compound; symmetry; system; theory; remark; result
Sr5Au2In; I4/mcm; -; r²SCAN; -; ρ × λ (worst axis) 43.7 ×10⁻¹⁶ Ω m²
rhombohedral BaSrIrGe; R3m, #160; -; r²SCAN+rVV10; -; "interband ε_2 at 3 eV 5.1; interband ε_2 at 5 eV 3.7"
orthorhombic ordered TaMo1.5W1.5; Pmmm, #47; 1 + 1 superlattice; r²SCAN; -; mean interatomic distance between molybdenum and its 8 nearest neighbouring atoms 2.761 Å
cubic Sc2AgIn; Fm-3m, #225; -; r²SCAN; -; "d_NN(Sc–Ag) 3.02 Å; d_NN(Sc–In) 3.02 Å"
triclinic AgGeH2F8; P-1, #2; -; r²SCAN+rVV10; -; net magnetic moment μ 0.00 μ_B/atom
orthorhombic CaMnSb3; Pbcm, #57; -; r²SCAN; -; "EFG tensor eigenvalue V_zz for Ca -0.58 ×10²¹ V/m²; Ca-site field-gradient asymmetry parameter 0.94; unsigned quadrupole coupling constant (QCC) of Ca 0.570 MHz; highest NQR transition frequency for Ca 0.111 MHz; EFG tensor eigenvalue V_zz for Mn 2.47 ×10²¹ V/m²; Mn-site field-gradient asymmetry parameter 0.59"
La3LuO6; P3m1; -; GGA-PBEsol; without LO-TO splitting; highest-frequency Γ mode without LO–TO splitting 546 1/cm
tetragonal Sc4MnZn3; P4/mmm, #123; -; r²SCAN; -; "unscreened Drude plasma frequency ħω_p 3.95 eV; minimum unscreened plasma energy over polarizations 3.33 eV; lowest plasmon frequency 13.40 eV; opaque-surface solar absorptance α_sol 47 %; luminous transmittance of a 10 nm thick film 35 %; width of the energy range where the principal components of Re ε differ in sign 0.00 eV"
HfSiO4; I41/amd; +1% uniaxial strain along [001]; B3PW91; -; "calculated minimum direct band gap 7.856 eV; E_strained − E_unstrained 1.255 meV per atom; stress along the uniaxial loading direction (positive for tension) 3.964 GPa"
monoclinic AgVF5; C2/c, #15; -; r²SCAN+U; the magnetic order is undecided; "maximum local magnetic moment 0.77 μB; magnetisation μ_0M 0.00 T; FM stabilisation energy against the most favourable competing order -1 meV per magnetic atom"
tetragonal Pb3Ti2O7; I4/mmm, #139; -; r²SCAN+SOC; -; "intrinsic electrical conductivity in the a direction divided by the relaxation time at 900 K 0.00028 ×10¹⁸ per Ω m s; intrinsic electrical conductivity in the c direction divided by the relaxation time at 900 K 1.2e-05 ×10¹⁸ per Ω m s"
YNi4As2; P42/mnm; dilute Nb solute; r²SCAN; "it replaces Y; with a chemical potential of -2.67 eV for the replaced atom"; heat of solution with respect to the pure elemental solute -0.42 eV
monoclinic Ag2Sc2SnS6; C2/m, #12; -; r²SCAN; -; "C11 123 GPa; C12 40.4 GPa; C13 42.8 GPa; C22 108 GPa; C23 28.0 GPa; C33 77.2 GPa"
monoclinic Sb2Te2O7; C2/m, #12; -; r²SCAN+rVV10; -; ΔH_f -1.19 eV atom⁻¹
orthorhombic Ca3CuGa2; Pnma, #62; -; r²SCAN; -; "d_NN(Cu–Ga) 2.50 Å; d_NN(Ca–Cu) 2.93 Å; d_NN(Ca–Ga) 3.04 Å"
L12 scandium trialuminide; -; at 600 K; r²SCAN; -; "third- to second-order force ratio F_3/F_2 in percent at classical thermal displacements 19; percent of heat-carrying phonon scattering due to four-phonon processes 32; coherences' conductivity κ_C as a percentage of total lattice thermal conductivity 2"
4H-zinc sulphide; -; +1% biaxial strain in the (11-20) plane, other dimensions held; HSE; -; "mean nearest-neighbor separation 2.362 Å; shortest S–neighbor distance in the first coordination shell 2.362 Å; d_max from S to its first coordination shell 2.374 Å"
orthorhombic Pd6Se; Pnma, #62; -; r²SCAN+rVV10; -; volume per atom 15.7 Å3/atom
TiVRhGa; F-43m; -; r²SCAN; -; "site-resolved magnetic moment (Ti) 0.26 μB; site-resolved magnetic moment (V) 2.26 μB; site-resolved magnetic moment (Rh) 0.07 μB; site-resolved magnetic moment (Ga) -0.03 μB"
orthorhombic RuAl5; Pmmm, #47; -; PET-OMAD-S (machine-learned potential); -; ΔH_f -0.23 eV atom⁻¹
monoclinic Ba8RhPd2In; P2/m, #10; -; r²SCAN; -; "Ba 5d PDOS at E_F (states/eV/Ba atom) 0.50; Rh 4d PDOS at E_F (states/eV/Rh atom) 0.089; Pd 4d PDOS at E_F (states/eV/Pd atom) 0.034; In 5s PDOS at E_F (states/eV/In atom) 0.032; In 5p PDOS at E_F (states/eV/In atom) 0.89"
rhombohedral La2MgSiO6; R-3, #148; (11-20) surface plane; GGA-PBEsol; -; specific surface energy 1.21 J/m^2
tetragonal CeRuPO; P4/nmm, #129; -; r²SCAN; -; "interband ε_2 at 3 eV 8.2; interband ε_2 at 5 eV 5.9"
orthorhombic Y2CuTiS5; Cmc21, #36; -; r²SCAN; -; "conduction-band density-of-states effective mass 7.5 m₀; effective density of states at the conduction band edge at 300 K 5.2e+20 per cm³; energy of the next same-spin conduction band above the lowest conduction band 0.00 eV; effective mass of holes 3.1 m₀; valence-band density-of-states effective mass 7.6 m₀; effective density of states for holes at T = 300 K 5.3e+20 per cm³"